[r²SCAN+rVV10] AuCl5 (space group Cmcm, orthorhombic): electron effective mass along the a axis = 0.24 m_e, electron effective mass along c = 0.90 m_e, electron effective mass along b = 8.3 m_e
[r2SCAN] thortveitite-type indium germanate: me* (3° from a*) = 0.26 m_e, electron effective mass along b = 0.28 m_e, electron effective mass at 3° from the c axis = 0.29 m_e
[r2SCAN] dichromium triselenide (Cr2Se3) (space group R-3c, rhombohedral): conduction-band effective mass parallel to the ab plane = 1.8 m_e, electron effective mass along c = 0.92 m_e
[r2SCAN] Sn2Ge2O7 (space group P-1, triclinic): electron mass 8° off the [1−1−1] direction = 0.95 m_e, electron mass 6° off the [110] direction = 1.3 m_e, electron mass 23° off the [1−11] direction = 3.6 m_e
[r²SCAN+rVV10] RbTl4Br5 (space group Immm, orthorhombic): electron effective mass along b = 0.39 m_e, electron effective mass along the a axis = 0.40 m_e, electron effective mass along c = 7.3 m_e
[r²SCAN+U] LiCuMnCl4 (space group Imma): electron effective mass along the a axis = 0.88 m_e, electron effective mass along b = 0.95 m_e, electron effective mass along c = 3.0 m_e
[r2SCAN] KYBeF6 (space group P2_1/m, monoclinic): electron effective mass along b = 0.77 m_e, electron mass 2° off the [101] direction = 0.79 m_e, electron mass 4° off the [10−1] direction = 1.0 m_e
[r2SCAN] Li2PuF6 (space group P-31m, trigonal): electron effective mass along c = 34 m_e
[r²SCAN+rVV10] Cs3P7 (space group P41): conduction-band effective mass parallel to the ab plane = 1.4 m_e, electron effective mass along c = 1.6 m_e
[r²SCAN+rVV10] Rb4YNp3S8 (space group R-3m, rhombohedral): conduction-band effective mass parallel to the ab plane = 0.41 m_e, electron effective mass along c = 0.73 m_e
[r²SCAN+U] magnesium manganite (MgMn2O4) (space group Cc, monoclinic): electron effective mass at 5° from the c axis = 1.5 m_e, electron effective mass along b = 2.6 m_e, me* (5° from a*) = 6.1 m_e
[r²SCAN+rVV10] C10H8CaCuO11 (space group C2/c): electron effective mass along a direction 19° from [100] = 4.2 m_e